## Cr1 F5 In1 (#71)
r²SCAN+U results
electron effective mass: 0.85 m_e

## Cl6 Ge1 Sr1 (#225)
PBEsol+D3(BJ)-ATM results
K0: 28 GPa

## film of α-BiTaO₄(010) on cubic ZnAl₂O₄(111)
r²SCAN+rVV10 results
shortest nearest-neighbour distance across the interface: 1.68 angstrom

## Ca2 Np1 Rb3 S6 (#12)
r²SCAN+rVV10 shifted to the HSE06 gap results
calculated absorption onset energy minus bandgap: 0.16 eV
photon energy at which the direct absorption coefficient reaches 10 μm⁻¹: 2.78 eV
optical absorption coefficient for vertical transitions at a wavelength of 589 nm: 1.8 per μm
ideal PCE at 0.5 μm absorber thickness (direct transitions only): 16.6 %

## KNbO₃/SrₓPb₁₋ₓTiO₃ (x = 0.5) (substrate: SrTiO₃(001))
a dielectric-dependent hybrid + spin-orbit coupling results
valence band offset ΔEv (positive if lower in the second layer): -1.132 eV
calculated band gap of the first layer: 2.983 eV
calculated band gap of the second layer: 2.535 eV

## Al1 Ir1 Mn1 Rh1 (#216)
DFT (r2SCAN) results
optical reflectivity R at 450 nm: 49 %
optical reflectivity R at 550 nm: 52 %
optical reflectivity R at 633 nm: 51 %
optical reflectivity R at 650 nm: 51 %

## Fe4 Mn1 Pt3 (#6), under biaxial strain of -1% in the (001) plane
DFT-PBEsol results
cell parameter a: 2.627 angstrom
lattice parameter b: 8.387 angstrom
length of lattice vector c: 4.523 angstrom
mass density: 14.39 g/cm³
mean NN distance: 2.492 angstrom
shortest Mn–neighbor distance in the first coordination shell: 2.422 angstrom

## Br2 Fe1 H4 O2 (#12), point defect Cr_Fe, 1 in every 5 substituted
DFT (r2SCAN) results
remark: doubtful: the run may have ended in a false, metastable or unconverged electronic or spin state
ΔE_sub: -0.76 eV

## LaCoNiGe2 (I-4m2)
DFT (r2SCAN) results
remark: metallic, and in good metals electrons carry most of the heat
B/G ratio: 1.60
speed of sound (longitudinal): 5.12 km/s
shear wave velocity: 2.99 km/s
Debye sound velocity vD: 3.32 km/s
Debye temperature TD: 381 K
minimum lattice thermal conductivity κ_min: 0.92 W/mK

## Ti6AuSb (Pm-3)
DFT (r2SCAN) results
number of 3d electrons per titanium atom in filled states: 3.0
titanium 3d band centre (filled states only, Fermi level at zero): -1.29 eV
number of 5d electrons per gold atom in filled states: 9.4
gold 5d band centre (filled states only, Fermi level at zero): -5.57 eV
number of 5s electrons per antimony atom in filled states: 1.5
antimony 5s band centre (filled states only, Fermi level at zero): -10.81 eV

## Cs2RuBr5Cl (I4mm)
r²SCAN+rVV10 results
distance to the convex hull: 3 meV per atom
atomisation energy per atom: 3.17 eV per atom
mass density: 4.57 g/cm³

## Bi2 Pb1 Po2 S2 (#166)
hybrid DFT (HSE06) results
calculated Eg: 0.52 eV

## Ag1 Bi1 In4 S8 (#160), n-type carriers
r²SCAN + spin-orbit coupling results
remark: The undoped crystal's own electrons and holes change the coefficient by 10 μV/K or more up to 10¹⁹ per cm³ at 600 K and up to 10¹⁹ at 900 K, and the second set's often at heavier doping and lower temperature too. Those values hang on the gap, and on giving electrons and holes the same relaxation time. r2SCAN usually makes a gap too narrow. HSE06 gives these bands a gap of 0.66 eV
maximum power factor per unit relaxation time (PF/τ) at 300 K: 2.1 ×10¹⁰ W/(m K² s)
maximum power factor per unit relaxation time (PF/τ) at 600 K: 5.4 ×10¹⁰ W/(m K² s)
maximum power factor per unit relaxation time (PF/τ) at 900 K: 9.1 ×10¹⁰ W/(m K² s)

## Ag1 Ga1 Hg2 S4 (#121), point defect N_S
r²SCAN with HSE06 band edges results
number of unpaired electrons per defect of charge +3: 0.00
number of unpaired electrons per defect of charge +2: 1
number of unpaired electrons per defect of charge +1: 0.00
number of unpaired electrons per defect of charge 0: 1
number of unpaired electrons per defect of charge -1: 0.00

## alpha-NiS (#194), temperature: 300
hybrid DFT (HSE06) results
remark: without scattering by spins
highest principal lattice thermal conductivity at 300 K from the Peierls–Boltzmann equation with the HSE06 hybrid functional: 7.66 W/mK
HSE06-BTE average κ_lat at 300 K with no isotope scattering: 7.52 W/mK
κph(300 K) along a from HSE06 Boltzmann transport calculations: 7.20 W/mK
BTE-calculated LTC along the b axis at 300 K using HSE06: 7.20 W/mK
lattice thermal conductivity along the c axis at 300 K (BTE, HSE06): 7.66 W/mK

## amorphous Al2O3, Ag on Al's site, mean over sites
hybrid DFT (HSE06) results
remark: this method missed its lab check; a learned potential made the glass; only 1 of 6 sites gave a value
vertical transition level (+1 → 0) relative to the valence band maximum: 1.53 eV
unrelaxed charge transition level, energy below E_CBM, +1 → 0 in the +1 geometry: 4.14 eV
vertical transition level (0 → +1) relative to the valence band maximum: -0.34 eV
unrelaxed charge transition level, energy below E_CBM, 0 → +1 in the 0 geometry: 6.02 eV